With PBEsol, we obtain for Al2 Ga1 In2 N5 (I-4m2) a volume of the conventional unit cell of 249.8 Å³, a number of formula units Z of 2 and a volume per atom of 12.49 Å³.

With SevenNet-l3i5 (machine-learned potential), we obtain for Lu1 Mg1 Ni2 P2 (P-3m1) a volume of the conventional unit cell (6 atoms) of 93.27 Å³.

With PBEsol, we obtain for RbCdBr3 (P63/mmc) a volume of the conventional unit cell (10 atoms) of 327.0 Å³.

With HSE06, we obtain for As1 Cs1 Li4 P1 Rb1 (Pmm2) a volume of the conventional unit cell of 200.8 Å³ and a number of formula units Z of 1.

With optB86b-vdW, we obtain for indium monoiodide (Fm-3m) a volume of the conventional unit cell (8 atoms) of 328.8 Å³.

With LDA, we obtain for Ge4 Se4 Sn1 Te1 (R3m) a volume of the conventional unit cell (hexagonal axes) of 696.3 Å³, a number of formula units Z of 3 and a volume per atom of 23.21 Å³.

Calculations on hafnium germanate (R-3m) with CHGNet 0.3.0 (machine-learned potential) yield a volume of the conventional unit cell (hexagonal axes, Z = 3) of 183.6 Å³.

With LDA, we obtain for Ca1 In5 Pt1 (P4/mmm) a volume of the conventional unit cell of 156.6 Å³, a number of atoms in the cell of 7 and a volume per atom of 22.38 Å³.